Computed values

Compound, Symmetry, Theory, Undoped electrical conductivity over relaxation time at 600 K [×10¹⁸ per Ω m s], Undoped electrical conductivity over relaxation time at 900 K [×10¹⁸ per Ω m s]
Sr4Bi2O, "I4mm, tetragonal", HSE06 + SOC, 0.00054, 0.018